Calculated properties

## L12 ZrIr3 (space group Pm-3m)
PBEsol results
unit-cell volume: 60.85 Å³
number of formula units Z: 1

## K3Sr2NpO6 (space group C2/m)
r2SCAN results
unit-cell volume: 420.2 Å³
number of atoms in the cell: 24

## Cu3 Y2 (space group Cmce, #64)
r2SCAN results
unit-cell volume (20 atoms): 377.8 Å³

## BaPd2SnAs (space group P4/nmm)
r2SCAN results
unit-cell volume (10 atoms): 225.0 Å³
volume per atom: 22.50 Å³